We ran r²SCAN on orthorhombic EuAu2In4 in Pnma and found that its net magnetic moment is 0.00 μB per formula unit.

We ran r²SCAN on trigonal SrPtGeO6 in P-31c and found that its net moment is 0.00 μB/formula unit.